Simulation summary

| Crystal | Space group | Theory | Phonon-limited resistivity at 300 K along the best direction [μΩ cm] | Ratio of the highest to the lowest resistivity by direction | Phonon-limited resistivity at 77 K by Ziman's formula [μΩ cm] | Rise of the phonon-limited resistivity with temperature at 300 K [% per K] | Drude lifetime of the electrons at 300 K [fs] | Plasma energy in PBEsol [eV] |
|---|---|---|---|---|---|---|---|---|
| Ba<sub>3</sub>In<sub>2</sub>Ge<sub>2</sub> | Immm | PBEsol | 69.73 | 18.11 | 33.21 | 0.34 | 7.5 | 2.13 |